Within MACE-MPA-0 (machine-learned potential), MgHgO₂ [C2/c] is found to have a cell volume of 219.1 Å³ and a number of formula units Z of 4. Ca₁₅CuO₁₆ [C2/m] was studied in r²SCAN0, where its unit-cell volume equals 857.0 Å³ and its number of atoms in the cell equals 64. Within PBEsol, wurtzite InP is found to have a cell volume V of 101.3 Å³ and a number of atoms in the cell of 4. Within r2SCAN, Mg₄Rh₅Ge [P4/mmm] is found to have a unit-cell volume of 145.0 Å³ and a number of atoms in the cell of 10.